Simulation summary

Compound; Space group; Case; measured; Method; Tc (isotropic Migdal–Eliashberg) [K]
Be3N6Ti4; R3m; -; -; isotropic Eliashberg theory in r²SCAN; 5.1
Al3Ba; Cmcm; spin-orbit: if heavy; -; isotropic Eliashberg theory in r²SCAN; 0.7
ZrNb2N; P4/nmm; -; -; isotropic Eliashberg theory in r²SCAN; 11.1
Sc4ZrP5; P63/mmc; spin-orbit: if heavy; -; isotropic Eliashberg theory in r²SCAN; 8.0
C4Hf5Ta; C2/m; -; -; isotropic Eliashberg theory in r²SCAN; 2.2
FeScSi3; I4mm; spin-orbit: if heavy; -; isotropic Eliashberg theory in r²SCAN; 1.6
CrB-type BTa; -; -; superconducting temperature = 4 K; isotropic Eliashberg theory in r²SCAN; 0.0
ZnZr3; Pm-3n; spin-orbit: if heavy; -; isotropic Eliashberg theory in r²SCAN; 3.6
Cl3Ge2Pr4; P-3m1; -; -; isotropic Eliashberg theory in r²SCAN; 0.0
Ti2Mo2N3; I4/mmm; spin-orbit: if heavy; -; isotropic Eliashberg theory in r²SCAN; 6.0